formula	space group	theory	result
PbIn2PaBr8	P2/m, monoclinic	r2SCAN+rVV10	distance to the convex hull 68 meV/atom; cohesive energy E_c 3.42 eV atom⁻¹; crystal density 4.79 g/cm^3; SOC-corrected formation energy -1.129 eV atom⁻¹
RaBiO(BO3)	Pnma	r2SCAN	distance to the convex hull 0.0 meV/atom; cohesive energy E_c 5.40 eV atom⁻¹; crystal density 7.35 g/cm^3; SOC-corrected formation energy -2.303 eV atom⁻¹
ordered Mg0.2Zn0.8Se0.6Te0.4	R3m, rhombohedral	HSE06	calculated minimum direct band gap 1.692 eV; harmonic mean of the directional hole effective masses 0.308 m_e
C8H14B2F8N2	P21/c, monoclinic	r2SCAN+rVV10	distance to the convex hull 162 meV/atom; cohesive energy E_c 4.66 eV atom⁻¹; crystal density 1.64 g/cm^3